DFT results

r²SCAN+rVV10 run on ZrW2S5Se [Cm] finished: shortest distance from W to its first shell of neighbours = 2.384 Å, longest distance from W to its first shell of neighbours = 2.813 Å